Compound; Space group; Theory; Result
ordered ZnS0.25Se0.75; Amm2; PET-OMat-S (machine-learned potential); unit cell volume (16 atoms) 363.8 Å³
Ca2SnS4 (calcium tin sulfide); Pnma; r2SCAN+rVV10; "conventional cell volume 738.6 Å³; number of atoms in the cell 28"
ordered In0.5Al0.5Bi; P3m1; DFT-PBE; "unit cell volume 146.3 Å³; number of atoms in the cell 4"
Bi2Cd intermetallic; I4/mmm; DFT (LDA); "conventional cell volume 161.9 Å³; number of formula units Z 2; volume per atom 26.99 Å³"
NbPt8 intermetallic; I4/mmm; MACE-MPA-0 (machine-learned potential); "unit cell volume 284.4 Å³; number of formula units Z 2"
silicon tetrachloride; P21/c; r2SCAN+rVV10; "volume of the conventional unit cell 547.4 Å³; number of atoms in the cell 20"
NaCa2Ga2N2H; I4/mmm; DFT-r2SCAN; cell volume (Z = 2) 245.8 Å³
barium yttrium oxide; Cmcm; DFT-PBEsol; "cell volume 432.5 Å³; number of formula units Z 4"